{"formula": "sodium tetrathiotantalate", "sg": "P-43m", "xc": "SevenNet-l3i5 (machine-learned potential)", "volume of the unit cell (8 atoms) [Å³]": 329.7}
{"formula": "L12 Ag3In", "xc": "PET-MAD-S 1.6 (machine-learned potential)", "volume of the unit cell (Z = 1) [Å³]": 73.76}
{"formula": "iron sesquioxide", "sg": "P-1", "xc": "r2SCAN+U", "volume of the unit cell [Å³]": 219.8, "number of atoms in the cell": 20}
{"formula": "CuPtAgAl", "sg": "F-43m", "xc": "DFT (r2SCAN)", "volume of the unit cell [Å³]": 234.0, "number of formula units Z": 4}
{"formula": "silver aluminium oxide", "sg": "P3m1", "xc": "DFT (r2SCAN)", "volume of the unit cell [Å³]": 49.73, "number of atoms in the cell": 4}
{"formula": "Sc2GaP", "sg": "Cmcm", "xc": "optPBE-vdW", "volume of the unit cell [Å³]": 314.5, "number of atoms in the cell": 16}
{"formula": "Ga2Al3P5", "sg": "C2", "xc": "GFN1-xTB (tight binding)", "volume of the unit cell [Å³]": 436.4, "number of formula units Z": 2}
{"formula": "FrLiSO4", "sg": "Pnma", "xc": "DFT (r2SCAN)", "volume of the unit cell [Å³]": 466.5, "number of formula units Z": 4, "volume per atom [Å³]": 16.66}
{"formula": "MnGe2F6", "sg": "C2/c", "xc": "r2SCAN+U", "volume of the unit cell [Å³]": 538.6, "number of atoms in the cell": 36}
{"formula": "RhCd3Cu4", "sg": "I4/mmm", "xc": "DFT (r2SCAN)", "volume of the unit cell (16 atoms) [Å³]": 237.8}
{"formula": "Ag7Cd", "sg": "Cmmm", "xc": "DFT-LDA", "volume of the unit cell [Å³]": 264.1, "number of formula units Z": 2}
{"formula": "SrCu2(SeO3)2Cl2", "sg": "P21", "xc": "DFT (r2SCAN)", "volume of the unit cell (26 atoms) [Å³]": 416.3}
{"formula": "BST 50/50", "sg": "P4/mmm", "xc": "DFT (PBE)", "volume of the unit cell (10 atoms) [Å³]": 127.5}
{"formula": "wurtzite beryllium monosulfide", "xc": "DFT-LDA", "volume of the unit cell (4 atoms) [Å³]": 55.50, "volume per atom [Å³]": 13.88}
{"formula": "HfNiGe2Si2", "sg": "F222", "xc": "DFT (PBE)", "volume of the unit cell (Z = 4) [Å³]": 377.1}
{"formula": "RaSnSeS2", "sg": "Pnma", "xc": "HSE06+D3", "volume of the unit cell (20 atoms) [Å³]": 507.2, "volume per atom [Å³]": 25.36}
{"formula": "ilmenite-type nickel titanium oxide", "xc": "B3LYP", "volume of the unit cell (hexagonal axes, Z = 6) [Å³]": 309.3, "volume per atom [Å³]": 10.31}
{"formula": "Li2SrCa2O4", "sg": "R-3m", "xc": "DFT (r2SCAN)", "volume of the unit cell (hexagonal axes) [Å³]": 684.7, "number of atoms in the cell": 54}
{"formula": "SiAsH", "sg": "P213", "xc": "DFT (r2SCAN)", "volume of the unit cell (Z = 4) [Å³]": 208.9}
{"formula": "Zr2Rh5In", "sg": "Pbam", "xc": "DFT (r2SCAN)", "volume of the unit cell (16 atoms) [Å³]": 255.5}
{"formula": "MoSnS4", "sg": "P-6m2", "xc": "optB88-vdW", "volume of the unit cell (6 atoms) [Å³]": 122.8}
{"formula": "Sr3Ni2O5", "sg": "Immm", "xc": "r2SCAN+U+rVV10", "volume of the unit cell (Z = 2) [Å³]": 268.0, "volume per atom [Å³]": 13.40}
{"formula": "Cu2HgPbTe4", "sg": "I-42m", "xc": "PET-OMAD-S (machine-learned potential)", "volume of the unit cell (16 atoms) [Å³]": 486.8}
{"formula": "indium sesquioxide", "sg": "C2/m", "xc": "MACE-MPA-0 (machine-learned potential)", "volume of the unit cell (20 atoms) [Å³]": 274.6}